First-principles data

With PET-OMAD-S+D3(BJ) (machine-learned potential), we obtain for 2H-WSe₂ (+3.6% shear deformation between [11-20] and [1-100]) a lowest zone-centre optic mode frequency (negative when imaginary) of 28.27 cm⁻¹.
With MACE-MPA-0 (machine-learned potential), we obtain for IrPtGe2Si2 (space group R-3m) a lowest zone-centre optic mode frequency (negative when imaginary) of 52.85 cm⁻¹.